Simulation summary

When Rb3SeF in Pm-3m, #221 is calculated with SevenNet-l3i5 (machine-learned potential), the unit cell volume (Z = 1) is 162.0 Å³.
When SnCd2Zn3O6 in P3m1, #156 is calculated with PET-OMat-S (machine-learned potential), the unit cell volume (12 atoms) is 179.2 Å³.
When SnZn5Se2Te4 in P3m1 is calculated with HSE06, the unit cell volume is 348.0 Å³ and the number of atoms in the cell is 12.
When Ti4Ni15Ga in P4/mmm is calculated with r²SCAN, the unit cell volume is 226.2 Å³ and the number of atoms in the cell is 20.
We ran r2SCAN+rVV10 on La6Sn2AsTe3 in C2/m, #12 and found that its unit cell volume (Z = 2) is 812.4 Å³ and its volume per atom is 33.85 Å³.
We ran PBE on K4CaU3O12 in Im-3m, #229 and found that its unit cell volume (40 atoms) is 652.4 Å³ and its volume per atom is 16.31 Å³.
We ran r²SCAN on Zr7RhCdIn in P4/mmm, #123 and found that its unit cell volume is 425.4 Å³ and its number of formula units Z is 2.
When LuMn2Si2 in I4/mmm is calculated with PBEsol, the unit cell volume is 146.1 Å³ and the number of atoms in the cell is 10.